{"formula": "FeLuBC", "sg": "Pmc2₁", "xc": "DFT (r2SCAN)", "total magnetic moment [μB per formula unit]": 2.03}
{"formula": "fluorite-type PtGa2", "sg": "Fm-3m", "xc": "DFT-PBEsol", "total magnetic moment [μB per formula unit]": 0.00}
{"formula": "Nb₄Ti₂N₃Cl₄F₂", "sg": "C2/m", "xc": "r2SCAN+D4", "total magnetic moment [μB per formula unit]": 0.00}
{"formula": "V₂Cr₂Tl₃RbCl₁₂", "sg": "Pm", "xc": "DFT (r2SCAN)", "remark": "the magnetic order is undecided", "total magnetic moment [μB per formula unit]": 0.00}
{"formula": "Tc₉Ge", "sg": "Amm2", "xc": "DFT (r2SCAN)", "total magnetic moment [μB per formula unit]": 0.00}
{"formula": "CdHgSe₂", "sg": "C2/c", "xc": "r2SCAN+rVV10", "total magnetic moment [μB per formula unit]": 0.00}
{"formula": "Zn₂Mn₆CN", "sg": "P4/mmm", "xc": "DFT (LDA)", "total magnetic moment [μB per formula unit]": 8.50}
{"formula": "BeMgSe₂", "sg": "P3m1", "xc": "r2SCAN+rVV10", "total magnetic moment [μB per formula unit]": 0.00}